First-principles data

Compound & Symmetry & Theory & Result \\
\hline
calcium thiosilicate & Ama2 & DFT (r2SCAN) & unit cell volume (28 atoms) 635.9 Å³ \\
Ru$_3$Mo & P$\bar{6}$m2 & DFT-PBEsol & unit cell volume 55.29 Å³; number of formula units Z 1; volume per atom 13.82 Å³ \\
HfSiS & P4/nmm & DFT-PBEsol & unit cell volume 97.44 Å³; number of atoms in the cell 6 \\
chalcopyrite silver aluminum ditelluride & - & DFT (r2SCAN) & unit cell volume 491.5 Å³; number of atoms in the cell 16 \\
AlPd$_2$ & Pnma & DFT-PBE & unit cell volume 177.0 Å³; number of formula units Z 4 \\
CsCl-type cobalt monoaluminide & - & DFT-PBEsol & unit cell volume (Z = 1) 22.49 Å³ \\
Mn$_4$ZrB$_2$ & Cmmm & DFT (r2SCAN) & unit cell volume 163.0 Å³; number of atoms in the cell 14 \\
Mg2AsBr & R3m & DFT-PBE & unit cell volume (hexagonal axes, 12 atoms) 359.4 Å³; volume per atom 29.95 Å³ \\
PbSnLa$_2$O$_2$ & P4mm & TM & unit cell volume 139.8 Å³; number of formula units Z 1; volume per atom 23.31 Å³ \\
AlPd$_2$Ca$_2$ & C2/c & DFT (r2SCAN) & unit cell volume 433.2 Å³; number of atoms in the cell 20 \\
ThSe$_2$Cl$_2$ & C2/m & r2SCAN+rVV10 & unit cell volume (Z = 4) 588.0 Å³ \\
Pt$_2$GeSi & P2$_1$/m & DFT-PBE & unit cell volume 129.6 Å³; number of atoms in the cell 8 \\
Ge$_7$Si & P3m1 & DFT-PBEsol & unit cell volume 180.3 Å³; number of formula units Z 1 \\
NiRh$_4$Zr$_3$ & P4/mmm & PET-OMat-S (machine-learned potential) & unit cell volume (Z = 1) 132.0 Å³; volume per atom 16.50 Å³ \\
LiAgB2Si2 & P-3m1 & DFT-PBEsol & unit cell volume 78.70 Å³; number of formula units Z 1; volume per atom 13.12 Å³ \\
potassium tetrachloromanganate(II) & P2$_1$/c & r2SCAN+U+rVV10 & unit cell volume (Z = 4) 794.9 Å³; volume per atom 28.39 Å³ \\